DFT results

With DFT-r2SCAN, we obtain for the scandium zinc germanide Sc₃Zn₄Ge₄ (space group C2/m) a formation energy relative to the convex hull of 93 meV atom⁻¹, an atomization energy per atom of 3.46 eV per atom, a N(E_F) of 0.29 per eV per atom, a Sommerfeld constant without mass enhancement of 7.6 mJ/(mol K²) and a crystal density of 5.96 g/cc.